Computed values

Task: estimate the r2SCAN + SOC result for hole-type charge carriers in Bi(HSeO$_3$)(SeO$_3$) in Cc.
Answer: S (600 K, doping 1e+18 cm⁻³) 776 uV/K, S (600 K, doping 1e+19 cm⁻³) 578 uV/K, S (600 K, doping 1e+20 cm⁻³) 380 uV/K and S (600 K, doping 1e+21 cm⁻³) 183 uV/K

Q: What does r2SCAN + SOC give for holes in InGaAs2 in I-42d (remark: The undoped crystal's own electrons and holes change the coefficient by 10 μV/K or more up to 10¹⁸ per cm³ at 600 K and up to 10¹⁹ at 900 K, and the second set's often at heavier doping and lower temperature too. Those values, of which some even have their sign reversed, hang on the gap, and on giving electrons and holes the same relaxation time. r2SCAN usually makes a gap too narrow. HSE06 gives these bands a gap of 0.80 eV)?
A: The S (600 K, doping 1e+18 cm⁻³) is 498 uV/K, the S (600 K, doping 1e+19 cm⁻³) is 357 uV/K, the S (600 K, doping 1e+20 cm⁻³) is 183 uV/K and the S (600 K, doping 1e+21 cm⁻³) is 76 uV/K.

Q: What does r2SCAN + SOC give for electrons as charge carriers in barium titanium oxide in C222$_1$?
A: The S (600 K, doping 1e+18 cm⁻³) is -578 uV/K, the S (600 K, doping 1e+19 cm⁻³) is -381 uV/K, the S (600 K, doping 1e+20 cm⁻³) is -198 uV/K and the S (600 K, doping 1e+21 cm⁻³) is -109 uV/K.

Task: estimate the r2SCAN + SOC result for hole-type charge carriers in DyCuPb in P6$_3$mc (remark: The undoped crystal's own electrons and holes change the coefficient by 10 μV/K or more up to 10²⁰ per cm³ at 300 K, up to 10²⁰ at 600 K and up to 10²¹ at 900 K, and the second set's often at heavier doping and lower temperature too. Those values, of which some even have their sign reversed, hang on the overlap, and on giving electrons and holes the same relaxation time. r2SCAN can close a real gap. In the DFT code and without spin-orbit coupling, HSE06 gives these bands no gap).
Answer: S (600 K, doping 1e+18 cm⁻³) -27 uV/K, S (600 K, doping 1e+19 cm⁻³) -27 uV/K, S (600 K, doping 1e+20 cm⁻³) -26 uV/K and S (600 K, doping 1e+21 cm⁻³) 11 uV/K

Task: estimate the r2SCAN + SOC result for electrons as charge carriers in calcium peroxide in I4/mmm.
Answer: S (600 K, doping 1e+18 cm⁻³) -778 uV/K, S (600 K, doping 1e+19 cm⁻³) -580 uV/K, S (600 K, doping 1e+20 cm⁻³) -384 uV/K and S (600 K, doping 1e+21 cm⁻³) -209 uV/K

Q: What does r2SCAN + SOC give for hole-type charge carriers in CaRh$_2$O$_4$ in Pnma (remark: The undoped crystal's own electrons and holes change the coefficient by 10 μV/K or more up to 10¹⁹ per cm³ at 900 K, and the second set's often at heavier doping and lower temperature too. Those values, of which some even have their sign reversed, hang on the gap, and on giving electrons and holes the same relaxation time. r2SCAN usually makes a gap too narrow. HSE06 gives these bands a gap of 2.76 eV; The holes are so heavy that they may hop rather than move in bands, which the calculation assumes)?
A: The S (600 K, doping 1e+18 cm⁻³) is 833 uV/K, the S (600 K, doping 1e+19 cm⁻³) is 635 uV/K, the S (600 K, doping 1e+20 cm⁻³) is 437 uV/K and the S (600 K, doping 1e+21 cm⁻³) is 240 uV/K.

Task: estimate the r2SCAN + SOC result for electrons as charge carriers in keatite (silicon dioxide).
Answer: S (600 K, doping 1e+18 cm⁻³) -500 uV/K, S (600 K, doping 1e+19 cm⁻³) -304 uV/K and S (600 K, doping 1e+20 cm⁻³) -130 uV/K

Q: What does HSE06 + SOC give for electrons as charge carriers in Bi$_2$MgS$_4$ in C2/m?
A: The S (600 K, doping 1e+18 cm⁻³) is -609 uV/K, the S (600 K, doping 1e+19 cm⁻³) is -411 uV/K, the S (600 K, doping 1e+20 cm⁻³) is -212 uV/K and the S (600 K, doping 1e+21 cm⁻³) is -43 uV/K.